Q: What does r²SCAN give for Cu4Y4Rb2S9 in C2/m, no. 12?
A: The VBM-referenced center of mass of the occupied S 3p partial DOS is -3.22 eV.